Within G0W0@r²SCAN, AlGe (P63/mmc) is found to have an inelastic lifetime τ of 2 eV electrons in the G0W0 approximation of 6.5 fs, a λ_IMFP of electrons at an energy of 2 eV (G0W0) of 5.4 nm, a λ_IMFP of electrons at an energy of 5 eV (G0W0) of 2.2 nm, a hot-hole lifetime at 2 eV (G0W0) of 3.8 fs and a hole IMFP at 2 eV (G0W0) of 3.23 nm.